| Compound | Space group | System | Theory | Result |
|---|---|---|---|---|
| Ti2In3FeO10 | P2_1 | - | r2SCAN+U | energy of formation -2.40 eV per atom |
| NiTi6C4 | Cmcm | - | DFT-r2SCAN | mean Bader charge (Ti) 1.59 e; mean Bader charge (Ni) -1.77 e; mean Bader charge (C) -1.94 e |
| Bi4Ni2Mn5 | F-43m | - | DFT-r2SCAN | density 9.12 g/cm³; energy above competing phases 54 meV/atom; cohesive energy 3.22 eV/atom; states at Fermi level 0.30 per eV per atom |
| ordered Ge0.25Si0.75 | P-4m2 | under biaxial strain of +1.5% in the (001) plane | DFT-r2SCAN | volume 21.1 Å³ per atom |
| BaYbPBr | R3m | - | r2SCAN+rVV10 | plasma frequency 1.19 eV; rms Fermi velocity 1.46 ×10⁵ m/s; resistivity times mean free path 98.2 ×10⁻¹⁶ Ω m²; lowest plasma frequency 1.14 eV; highest plasma frequency 1.22 eV; resistivity times mean free path along best axis 89.1 ×10⁻¹⁶ Ω m² |
| Y3Zn4Ge4 | Immm | - | DFT-r2SCAN | absorption of a small sphere in water (400 to 700 nm) 12 μm²/μm³; absorption of a small sphere in water (700 to 1350 nm) 4.4 μm²/μm³ |
| InCo2Nd2 | Cmmm | - | DFT-r2SCAN | shear modulus 33 GPa; Young's modulus 85 GPa |
| Au8Ag7LiF32 | C2 | treated as non-magnetic | PBE0 | volume 15.7 Å³ per atom |
| ordered Sn0.5Ge0.5 | R-3m | - | DFT-r2SCAN | volume 29.1 Å³ per atom |
| V3SnC | Cmcm | - | DFT-r2SCAN | elastic constant (C44) 81.7 GPa; elastic constant (C55) 87.9 GPa; elastic constant (C66) 96.8 GPa |
| Ti4ZnInC2 | P-6m2 | - | SCAN | volume 14.2 Å³ per atom |
| AlAgGeSe4 | I-4 | - | r2SCAN+rVV10 | vibrational free energy (50 K) 30 meV/atom; vibrational free energy (100 K) 25 meV/atom; vibrational free energy (200 K) 2 meV/atom; vibrational free energy (298 K) -31 meV/atom; vibrational free energy (600 K) -176 meV/atom; vibrational free energy (1000 K) -427 meV/atom |